DFT results

Al₃Ga₂As₅ [Cm, No. 8] by GGA-PBEsol → volume of the conventional unit cell 455.6 Å³, number of atoms in the cell 20, volume per atom 22.78 Å³
L12 GaFe₃ [Pm3̄m, No. 221] by PET-OMat-S (machine-learned potential) → volume of the conventional unit cell (4 atoms) 48.83 Å³